Crystal & Space group & System & Theory & Remark & Result \\
\hline
AgBaF$_{7}$Zr & #62 & - & DFT-r2SCAN & - & principal EFG component V$_{zz}$ at the Ag site -2.01 ×10²¹ V/m²; (V$_{xx}$ − V$_{yy}$)/V$_{zz}$ at the Ag site 0.27; principal EFG component V$_{zz}$ at the Ba site -4.44 ×10²¹ V/m²; (V$_{xx}$ − V$_{yy}$)/V$_{zz}$ at the Ba site 0.41; size of the Ba NMR quadrupolar coupling C$_{Q}$ 25.3 MHz; highest Ba NQR frequency 13.0 MHz \\
ZrRuAl2 & Cmcm & - & MS2 & - & density of states within about 0.2 eV of the Fermi energy 0.834 states/eV per atom \\
MgI$_{2}$ (magnesium iodide) & #166 & freestanding sheet, layer number N = 1 & r2SCAN+rVV10 & - & cleavage energy 0.18 J m-2 \\
amorphous Al40Hf36Ta24 oxide & - & - & r2SCAN+rVV10 & a learned potential made the glass; this method failed its lab check; its conductivities tend to be low & AF thermal conductivity at 100 K 0.366 W/(m K); AF thermal conductivity at 150 K 0.529 W/(m K); AF thermal conductivity at 200 K 0.659 W/(m K); AF thermal conductivity at 250 K 0.758 W/(m K); AF thermal conductivity at 400 K 0.927 W/(m K); AF thermal conductivity at 500 K 0.982 W/(m K) \\